{"compound": "SmTc2Si2", "space_group": "I4/mmm", "method": "DFT-r2SCAN", "conventional cell volume (Z = 2) [Å³]": 174.7}
{"compound": "GdLa₃O₆", "space_group": "Ia3̄, No. 206", "method": "DFT-r2SCAN", "unit cell volume [Å³]": 1420, "number of atoms in the cell": 80, "volume per atom [Å³]": 17.75}
{"compound": "A15 W", "method": "DFT (LDA)", "cell volume (8 atoms) [Å³]": 124.9}
{"compound": "MoTe2", "space_group": "P21/m", "method": "PBE+D3(BJ)", "cell volume [Å³]": 291.4, "number of atoms in the cell": 12}
{"compound": "Sn₃ZnMg₄", "space_group": "P4/mmm, No. 123", "method": "DFT-r2SCAN", "unit-cell volume (8 atoms) [Å³]": 176.2, "volume per atom [Å³]": 22.02}
{"compound": "AcLaLi₂Si₂", "space_group": "P3̄m1, No. 164", "method": "DFT-r2SCAN", "unit cell volume [Å³]": 146.9, "number of atoms in the cell": 6}
{"compound": "Li2AlBS4", "space_group": "I-4", "method": "WC", "unit-cell volume [Å³]": 278.2, "number of formula units Z": 2}
{"compound": "Te₂As₂S", "space_group": "R3̄m, No. 166", "method": "PET-MAD-S 1.6+D3(BJ) (machine-learned potential)", "unit cell volume (hexagonal axes) [Å³]": 386.3, "number of atoms in the cell": 15}